{"formula": "Se2 Ti1", "sg": "R-3m, No. 166", "xc": "rVV10", "volume of the unit cell (hexagonal axes, Z = 3) [Å³]": 208.4}